Calculated properties

| formula | symmetry | theory | result |
|---|---|---|---|
| UAsSe | P4/nmm | DFT-r2SCAN | unit cell volume 138.9 Å³; number of formula units Z 2 |
| Ca4Hf3O10 | I4/mmm | SevenNet-0 (machine-learned potential) | unit cell volume 478.1 Å³; number of atoms in the cell 34 |
| MnO | R3m | DFT-HSE06 | unit cell volume (hexagonal axes, Z = 3) 79.27 Å³; volume per atom 13.21 Å³ |
| AgPd2Sn | F-43m | MACE-MPA-0 (machine-learned potential) | unit cell volume 278.7 Å³; number of atoms in the cell 16 |